Calculated properties

- In3Mg (Fmmm): TM average volume per atom 23.5 Å3/atom
- V4SrK2O12 (P4/nbm): DFT (r2SCAN) Frohlich coupling strength for holes 12.7, effective longitudinal optical phonon frequency 40 meV
- alpha-Al2O3, Mg_Al–N_O complex: DFT (r2SCAN) triple donor level (+3/+2) above Ev 0.14 eV, double donor level (+2/+1) above Ev 0.51 eV, donor level (+1/0) above Ev 0.57 eV, acceptor level (0/-1) above Ev 1.21 eV
- anti-rutile-type Ti2N(111) covered by Pt(111): r2SCAN+rVV10 (remark: this method failed its lab check) separation work 4.39 J m-2, effective work of adhesion min(W_sep, 2γ_metal) 4.20 J m-2, equilibrium contact angle 0 degrees
- MnZr4N2 (Cmcm): DFT (r2SCAN) ρλ along the worst axis 55.0 ×10⁻¹⁶ Ω m²
- filled skutterudite Fe4LaP12: DFT (r2SCAN) optical reflectivity R at 450 nm 48 %, optical reflectivity R at 550 nm 47 %, optical reflectivity R at 633 nm 48 %, optical reflectivity R at 650 nm 47 %
- TiPd2Sb (P4/mmm): DFT (r2SCAN) E_form -0.52 eV/atom
- Bi2Ba2O7 (Imma), K_Ba, Wyckoff position 4c at (0.25, 0.25, 0.25), chemical potentials set by the host's decomposition phases: r2SCAN with HSE06 band edges (remark: further charges may be stable) formation energy ΔEf with the Fermi level at the center of the bandgap 1.52 eV
- BiNaS2 (Cm): DFT (PBEsol) average volume per atom 23.6 Å3/atom
- LaNaTeS (R-3m): r2SCAN+rVV10 calculated E_gap 2.49 eV
- Al7Cu24Sb (Amm2): DFT (r2SCAN) magnetic moment per atom 0.00 μB/atom
- CdMgSe2 (Cm): hybrid DFT (HSE06) high-frequency dielectric constant 5.02, refraction index 2.24, refractive index anisotropy (Δn) 0.012, optical reflectivity at photon energies below Eg 0.147, electronic polarisability 14.9 Å³ per formula unit
- RhCo5MoTa (P4/mmm): r2SCAN+rVV10 (remark: doubtful: a missing or small moment may come from starting with too little spin, or none) electronic density of states near the Fermi level (within about 0.2 eV) 0.800 states/eV per atom
- non-crystalline B5Co5Fe85P5: DFT (r2SCAN) (remark: a learned potential made the glass; some cells are partly ordered) harmonic specific heat at 500 K 0.454 J/(g K), harmonic specific heat at 600 K 0.459 J/(g K)
- BN2S2OF7 (P21/m): r2SCAN+rVV10 m*_DOS (electrons) 1.2 m_e, NC (300 K) 3.3e+19 per cm³, CB1–CB2 separation 0.38 eV, valence-band hole effective mass 18 m_e, mdh* 20 m_e, Nv at 300 K 2.3e+21 per cm³
- CrB-type VB (Cmcm), (110) surface, ending in V over B: DFT (r2SCAN) surface energy γ 4.84 J m-2